Simulation summary

AlSiP [P3m1] (-3% (0001) biaxial strain) was studied in PBEsol, where its softest optical mode frequency at q = 0 (negative if unstable) equals 85.32 cm-1, its κl,avg (300 K) equals 65.92 W/mK, its lattice thermal conductivity perpendicular to the c axis at 300 K equals 67.34 W/mK, its c-axis component of the lattice thermal conductivity tensor at 300 K equals 63.07 W/mK and its isotopically pure lattice thermal conductivity κ_pure at 300 K, averaged over x, y and z equals 66.56 W/mK.